First-principles data

1. MgVFe₄ (F4̄3m): DFT (r2SCAN) site moments (Mg) -0.13 μB, site moments (V) -2.42 μB, site moments (Fe) 2.59 μB
2. Ba₄RhSn (C2/c), 119Sn Mössbauer spectrum: DFT (r2SCAN) isomer shift against CaSnO3 or SnO2 (Sn) 1.98 mm/s, quadrupole splitting (Sn) -0.90 mm/s, field gradient Vzz (Sn) 10.7 ×10²¹ V/m², field gradient's asymmetry (Sn) 0.34
3. Y₂RuZn₄ (P4/nmm), (1 0 0) facet, top layer 2 Zn, then Y₂Ru: DFT (r2SCAN) surface energy 1.42 J/m2
4. Mg₂Zn₄Se₅Te (Cm): DFT (r2SCAN) mean electron mass 0.15 m_e
5. MgCd₂Se₃ (C2/m), (1 1 0) facet, d_slab = 11.2 Å: SevenNet-0+D3(BJ) (machine-learned potential) surface energy 0.62 J/m2
6. BaAu₂ (P6/mmm): r2SCAN+SOC (remark: The undoped crystal's own electrons and holes change the coefficient by 10 μV/K or more up to 10²¹ per cm³ at 300 K, up to 10²¹ at 600 K and up to 10²¹ at 900 K, and the second set's often at heavier doping and lower temperature too. Those values, of which some even have their sign reversed, hang on the overlap, and on giving electrons and holes the same relaxation time. r2SCAN can close a real gap. HSE06 gives these bands no gap) undoped Seebeck coefficient with scattering by density of states (300 K) 9 μV/K, undoped Seebeck coefficient with scattering by density of states (600 K) 16 μV/K, undoped Seebeck coefficient with scattering by density of states (900 K) 19 μV/K
7. BaAg4Sb3 (P4/mmm): r2SCAN+rVV10 interband ε2 (3 eV) 15, interband ε2 (5 eV) 6.2
8. BiW₂S₄Cl₃ (P312), (101̄3) facet: DFT (r2SCAN) (remark: may be polar) surface energy 0.43 J/m2
9. ScZr4Pd5 (P4/mmm): DFT (r2SCAN) interband ε2 (3 eV) 5.2, interband ε2 (5 eV) 12
10. ordered Mg₀.₂₅Hg₀.₇₅Te (Amm2), constrained to the CdHg₃Te₄ lattice: BEEF-vdW (remark: without LO-TO splitting) top optical phonon 225 cm-1
11. chalcopyrite AgAlTe₂, substitutional F on the Te site, optimal growth conditions for forming the defect: r2SCAN+rVV10 with HSE06 band edges formation energy with Fermi level at valence band top (charge +1) 1.49 eV, formation energy with Fermi level at valence band top (charge 0) 2.95 eV, formation energy with Fermi level at valence band top (charge -1) 3.40 eV, formation energy with Fermi level at valence band top (charge -2) 5.73 eV, formation energy with Fermi level at valence band top (charge -3) 8.41 eV
12. fluorite CaF₂, calcium divacancy: hybrid DFT (HSE06) (remark: the host may rearrange around v_Ca–v_Ca(0); the host may rearrange around v_Ca(+1); a lower state of v_Ca(+1) may be missing) binding energy (positive if they attract) (Fermi level at the host's own trapped hole's level) -0.13 eV